Fe-Co-Pt compound FeCoPt2 (I4/mmm) by r²SCAN + spin-orbit coupling => magnetocrystalline anisotropy constant 9.88 MJ/m³, magneto-crystalline anisotropy energy E_MCA 1.7 meV per magnetic atom, μ₀H_K 20 T, κ (magnetic hardness) 2.77, upper bound on (BH)_max 321 kJ/m³, net spin magnetization 1.27 T
La-Mg-Cu compound La2MgCu2 (P4/mbm) by r2SCAN => main component Vzz of the EFG tensor at La 4.79 ×10²¹ V/m², asymmetry parameter of the electric field gradient at La 0.24, absolute value of eQV_zz/h at the lanthanum nucleus 23.9 MHz, La NQR frequency ν_NQR (highest line) 5.09 MHz, main component Vzz of the EFG tensor at Mg 0.65 ×10²¹ V/m², asymmetry parameter of the electric field gradient at Mg 0.00
Y-Ni-Au-Pb compound Y4NiAu3Pb4 (P-43m), neutral lead monovacancy, Pb-rich by r2SCAN => E_form 2.8 eV
Hf4Sn2CN (P-3m1) by r2SCAN => ρλ along the worst axis 38.1 ×10⁻¹⁶ Ω m²
praseodymium platinum silicide (PrPtSi) (I41md) by r2SCAN => interband ε2 at 0.5 eV 58, interband ε2 at 0.75 eV 51, interband ε2 at 1 eV 39, interband ε2 at 1.25 eV 23, interband ε2 at 1.5 eV 20, interband ε2 at 2 eV 13
NaY3SiS7 (P63) by r2SCAN => me* (∥ ab) 1.3 m_e, electron effective mass along the c axis 0.70 m_e
Ca3Si2P4(100) (P21/c), Ca (out of CaSi) termination above a half-occupied layer of P, Si, 2 Ca, Si (out of CaSi) and P by r2SCAN => outward shift δz of outer Ca atoms with respect to mid-slab -0.52 Å
silver manganese chromium sulfide (AgMnCr4S8) (F-43m) by r2SCAN => Ag 4d partial density of states at the Fermi level per eV per Ag atom 0.28, Mn 3d partial density of states at the Fermi level per eV per Mn atom 0.24, Cr 3d partial density of states at the Fermi level per eV per Cr atom 0.29, S 3p partial density of states at the Fermi level per eV per S atom 0.37
cadmium indium aluminum telluride (CdInAlTe4) (I-4) by PBEsol => directionally averaged hole effective mass (harmonic mean) 0.226 m_e, G_VRH 14.57 GPa, Young's modulus (Voigt–Reuss–Hill average) 37.09 GPa, elastic stiffness constant C11 39.96 GPa, elastic stiffness constant C12 16.35 GPa
cubic ZnS(110) on CdP2(100) by r²SCAN+rVV10 with HSE06 band edges => valence-band edge of ZnS above that of CdP2 -0.959 eV, conduction-band edge of ZnS above that of CdP2 0.328 eV
K2Mg(H2P2O7)2·2H2O (P-1), electrons by r²SCAN + spin-orbit coupling => thermopower at 300 K for a doping level of 1e+18 cm⁻³ -411 uV/K, thermopower at 300 K for a doping level of 1e+19 cm⁻³ -220 uV/K, thermopower at 300 K for a doping level of 1e+20 cm⁻³ -72 uV/K
TaVSiC3 (P3m1) by PBEsol+SOC => computed energy gap 0.0 eV